{"formula": "monoclinic ordered AgTe0.5S1.5", "sg": "No. 9", "case": "V_Te[0], Te-rich conditions", "xc": "r2SCAN meta-GGA", "remark": "ends as S on Te's site beside a vacancy of S", "change of net moment [μB]": 0.0}